Computed values

Formula & Symmetry & Theory & Remark & Mixing enthalpy with respect to P4/nmm YTe$_2$ and P4/nmm YSe$_2$ [meV/atom] \\
\hline
ordered YTe$_{1.25}$Se$_{0.75}$ & Fmm2 & PET-MAD-S 1.6 (machine-learned potential) & doubtful: the cell and its end members may not have kept one structure & 38.96 \\